Computed values

monoclinic K₆Tl₂Sb₃ (C2/c)
functional: r²SCAN+rVV10 shifted to the HSE06 gap
RI (λ = 589 nm, ⊥ ab plane): 3.17
index of refraction along a at a wavelength of 589 nm: 3.37
refractive index along the b axis at 589 nm: 4.39